Calculated properties

HSE06 gives Sr2YScAu4Zn4 (C2/m) a volume of the conventional unit cell of 545.1 Å³, a number of formula units Z of 2 and a volume per atom of 22.71 Å³.
HSE06 gives Sr2HgAsSb (Cmc2_1) a volume of the unit cell (20 atoms) of 626.0 Å³.
PET-OMat-S (machine-learned potential) predicts that BeZnSi2P4 (I-4) has a cell volume of 288.7 Å³ and a number of formula units Z of 2.
PBEsol predicts that Sc3Se (Cmcm) has a cell volume V (Z = 4) of 327.9 Å³.
r²SCAN gives GeNb2MoS6 (P6_322) a unit cell volume (Z = 2) of 386.4 Å³.
r2SCAN+D4 gives Mg3Zn2CdTe6 (P31m) a cell volume of 382.0 Å³ and a number of formula units Z of 1.
r2SCAN+rVV10 predicts that Li2PtS2 (Immm) has a unit cell volume of 179.9 Å³, a number of formula units Z of 2 and a volume per atom of 17.99 Å³.
r²SCAN gives Ti4ZnN2 (P6_3/mmc) a conventional cell volume (14 atoms) of 178.4 Å³.
PBE gives PtPd2 (Immm) a volume of the conventional unit cell of 92.20 Å³ and a number of formula units Z of 2.
r2SCAN+SOC predicts that CaTaN2 (R-3m) has a cell volume (hexagonal axes) of 144.1 Å³ and a number of atoms in the cell of 12.
r²SCAN predicts that LiLu2AgMg8S12 (C2) has a unit cell volume of 882.2 Å³, a number of atoms in the cell of 48 and a volume per atom of 18.38 Å³.
PBE predicts that Nb4W2Ta3Mo (Amm2) has a unit cell volume (Z = 2) of 348.4 Å³ and a volume per atom of 17.42 Å³.
r²SCAN gives Li2PbO3 (C2/m) a unit cell volume (24 atoms) of 259.9 Å³.
mBEEF gives Mg2ZrLi (P4/mmm) a unit cell volume (4 atoms) of 83.55 Å³.
LDA predicts that NbAl7 (P2/m) has a volume of the conventional unit cell of 126.5 Å³, a number of formula units Z of 1 and a volume per atom of 15.81 Å³.
EAM (force field) predicts that Cu3Co2Ni3 (P-4m2) has a unit cell volume of 90.18 Å³ and a number of formula units Z of 1.
HISS predicts that AuAg2 (C2/m) has a cell volume (Z = 2) of 105.5 Å³ and a volume per atom of 17.58 Å³.
r2SCAN+D3(BJ) gives HfPt3S3Se5 (Pm) a volume of the conventional unit cell (Z = 1) of 260.8 Å³.
r2SCAN+rVV10+SOC predicts that TiMoGe2Si2 (C2) has a unit cell volume of 173.8 Å³ and a number of atoms in the cell of 12.
r2SCAN+rVV10 gives PrPd2In (P6_3/mmc) a unit cell volume (Z = 2) of 169.9 Å³.
PBE predicts that Cs5Cu2F8 (Immm) has a unit cell volume (30 atoms) of 834.0 Å³ and a volume per atom of 27.80 Å³.
LDA gives Ba2CoZnN (P4/mmm) a unit cell volume of 110.1 Å³ and a number of formula units Z of 1.
HSE06+D3(BJ) predicts that Sc2In2Se5S (Cm) has a volume of the unit cell of 498.3 Å³ and a number of formula units Z of 2.
PBE predicts that MnSiO4 (Cmmm) (remark: not the ground state) has a conventional cell volume of 105.3 Å³ and a number of formula units Z of 2.